DFT results

KAu₃S₂ (P-3m1, #164)
functional: r²SCAN+rVV10
total magnetic moment: 0.00 μB/formula unit

RhCo₃ (Cmmm, #65)
functional: rSCAN
remark: another spin order may be lower
total magnetic moment: 6.68 μB/formula unit

NiB₈ (Imma, #74)
functional: r2SCAN
total magnetic moment: 0.00 μB/formula unit

NpCoGa7 (P4mm)
functional: r2SCAN
total magnetic moment: 0.00 μB/formula unit

HgP₂ (P6₃mc, #186)
functional: optB86b-vdW
total magnetic moment: 0.00 μB/formula unit

UScSi (P4/nmm, #129)
functional: r2SCAN
remark: the magnetic order is undecided
total magnetic moment: 0.00 μB/formula unit

betaII-Li₂ZnSiO₄
functional: HSE06
total magnetic moment: 0.00 μB/formula unit

CsMnBr₃ (P6₃/mmc, #194)
functional: RPBE
remark: in its own antiferromagnetic order
total magnetic moment: 0.00 μB/formula unit